Simulation summary

Ni–W–B glass (50 at.% Ni, 12 at.% W and 38 at.% B) | r²SCAN (remark: a learned potential made the glass) | density ρ 9.79 g/cm3
Cu2MgSbS4 (space group I-42m, #121) | r²SCAN | bare intraband plasma frequency ħω_p 1.76 eV | minimum unscreened plasma energy over polarizations 1.30 eV | lowest bulk plasmon energy 18.40 eV | interband absorption onset energy 0.54 eV | total solar absorptance of an opaque surface 74 % | luminous transmittance of a 10 nm thick film 57 %
Ba3Sr3AuZn2 (space group Imm2) | r²SCAN | d ln M/d ln V 0.72 | inverse volume compressibility 18.0 GPa
La2Ag3Sn2 (space group C2/m, #12) | r²SCAN | calculated E_gap with SO coupling 0.00 eV
Cu (space group Fm-3m, #225), +1.5% (110) biaxial strain | PBEsol | λ_e-ph 0.125 | electronic MFP λ_e (T = 300 K) 39.19 nm; vs lab value: unstrained Cu (Fm-3m): electron–phonon coupling constant 0.13 (tunnelling)
BaAgF4 (space group C2/c) | r²SCAN | Pugh ratio (K/G) 2.30 | speed of sound (longitudinal) 2.99 km/s | v_t 1.57 km/s | mean sound velocity v_m 1.76 km/s | Debye temperature (Θ_D) 206 K | κ_ph,min 0.53 W m-1 K-1
UPuFeIr (space group F-43m, #216) | r²SCAN | total DOS at the Fermi energy calculated with SOC 0.94 per eV per atom
film of Cu(001) on YTaO4(−111) (M′-fergusonite structure) | r2SCAN+rVV10 | interfacial separation 1.66 Å